DFT results

Cs2 Cu5 Ni1 Se6 (space group P-4m2), wavelength: 555, thickness: 200 by DFT-r2SCAN => a* value 28, CIELAB yellow-blue coordinate b* 5, metric chroma (C*) 29, fraction of incident solar radiation absorbed by a flat surface 62 %, daylight transmittance at a film thickness of 200 nm 6 %, width of the photon-energy interval showing hyperbolic behaviour 0.00 eV